DFT results

Task: estimate the DFT (r2SCAN) result for La2SnS5 (space group Pbam).
Answer: density ρ 5.07 g/cm^3, formation energy with respect to competing phases -12 meV/atom and cohesion energy 5.02 eV/atom

Task: estimate the r2SCAN+rVV10 result for monoclinic Pb₂ThCl₈ (space group Cm).
Answer: energy separation between the two highest valence bands 0.29 eV

Q: What does r2SCAN+U give for monoclinic Zr₃TiF₁₅ (space group C2/c)?
A: The minimum titanium–fluorine bond distance d_min is 1.98 Å and the minimum zirconium–fluorine bond distance d_min is 2.07 Å.

Q: What does r2SCAN with spin–orbit coupling give for holes in Ti2Ru3As2 (space group R3m) (remark: The undoped crystal's own electrons and holes change the coefficient by 10 μV/K or more up to 10¹⁸ per cm³ at 600 K and up to 10¹⁹ at 900 K, and the second set's often at heavier doping and lower temperature too. Those values hang on the gap, and on giving electrons and holes the same relaxation time. r2SCAN usually makes a gap too narrow. HSE06 gives these bands a gap of 0.86 eV)?
A: The highest power factor normalised by the relaxation time at 300 K with a Seebeck coefficient of magnitude no less than 100 microvolts per K is 6.8 ×10¹⁰ W/(m K² s).

Task: estimate the r2SCAN+rVV10 with HSE06 band edges result for O_P in orthorhombic BaCaMgSbP (space group Cmc2₁) (at the defect's most favorable μ limit).
Answer: defect formation energy with E_F halfway between the VBM and CBM 2.13 eV

Q: What does r2SCAN+rVV10 give for hexagonal Sr₂NiCuSb₂ (space group P-6m2)?
A: The ħω_p is 3.05 eV, the root mean square (RMS) electron velocity on the Fermi surface is 4.37 ×10⁵ m/s, the figure of merit ρ_0λ is 27.7 ×10⁻¹⁶ Ω m², the plasma frequency along the direction where it is lowest is 0.60 eV, the maximum plasma frequency is 3.72 eV and the resistivity scaling figure of merit ρλ for the best axis is 19.6 ×10⁻¹⁶ Ω m².

Q: What does r2SCAN+rVV10 give for cubic Mn₂PdTe₄ (space group Fd-3m)?
A: The site-projected magnetic moment of Mn is 3.78 μ_B, the site-projected magnetic moment of Pd is -0.29 μ_B and the site-projected magnetic moment of Te is -0.15 μ_B.

Q: What does r2SCAN+rVV10 give for rhombohedral La₈IrAs₃Te₄ (space group R-3m)?
A: The site-projected magnetic moment of Ir is -0.05 μ_B.

Task: estimate the MACE-MPA-0 (machine-learned potential) result for cubic Cs₂NaCrF₆ (space group Fm-3m).
Answer: incompressibility 35 GPa

Task: estimate the r2SCAN+D3(BJ) result for orthorhombic SiC (space group Cmmm) (under 3 GPa).
Answer: maximum first-shell bond length around carbon 1.367 Å and volumetric strain -2.707 %

Task: estimate the DFT (r2SCAN) result for amorphous Co55B24Zr13Fe8 (remark: a learned potential made the glass).
Answer: density ρ 7.776 g/cm^3 and ΔE_f -0.128 eV/atom

Q: What does r2SCAN+rVV10 give for orthorhombic Rb₂S₅ (space group P2₁2₁2₁)?
A: The CBM effective mass is 1.90 m0.

Q: What does r2SCAN with spin–orbit coupling give for monoclinic Na₂ThSnSe₄ (space group P2/m)?
A: The band gap E_g including spin-orbit coupling (r2SCAN) is 1.30 eV.

Task: estimate the r2SCAN+U result for orthorhombic LaTi₂O₅ (space group Pmmn).
Answer: density ρ 4.84 g/cm^3

Q: What does DFT (r2SCAN) give for tetragonal Ba₂Cu₂CmNbO₈ (space group P4/mmm)?
A: The spacing between the uppermost valence band and the next one of like spin is 0.12 eV.

Task: estimate the DFT (r2SCAN) result for La2RhB10 (space group Pbam).
Answer: V_zz at the La nucleus 5.44 ×10²¹ V/m², asymmetry parameter η of the La EFG tensor 0.12, modulus of the lanthanum nuclear quadrupole coupling e²Qq/h 27.1 MHz, highest-frequency La NQR line 5.80 MHz, V_zz at the Rh nucleus -1.61 ×10²¹ V/m² and asymmetry parameter η of the Rh EFG tensor 0.44